DFT results

Crystal, Space group, System, Method, Work function [eV]
Cr3Si-type Ti3Pt(210) surface, -, -, r²SCAN, 3.94
TiTaCN, R3m, "(11-20) surface, 6.1 Å film", optB88-vdW, 4.09
Zr6PdBi2, P-62m, "(11-20) surface, ending in 2 Zr over PdBi2", r²SCAN, 3.27
HfCuGa, P63/mmc, (10-13) surface, r²SCAN, 3.88
Ba2 Sb1 Se5 Sn1(100) surface, #36, "top layer Ba2 Sb1 Se5 Sn1, then Ba2 Sb1 Se5 Sn1", r²SCAN+rVV10, 4.56
Hf3 Re1(013) surface, #71, -, GGA-PBEsol, 3.78
Hf6InN, R-3, "(11-20) surface, 4.2 Å film", GGA-PBEsol, 3.60
orthorhombic Mn2B, Fddd, (130) surface, r²SCAN, 4.81
Ag1 Bi1 Sn1(100) surface, #107, 6.7 Å thick layer, GGA-PBEsol, 4.12
Ce1 Cs1 S2(11-20) surface, #166, 4.2 Å thick layer, GGA-PBEsol, 2.38
Cu1 Ti1 W1(001) surface, #129, "top layer Cu, then Cu", r²SCAN, 3.72
C3 Mo1 N1 Ti3(11-20) surface, #160, 7.6 Å thick layer, HSE, 3.72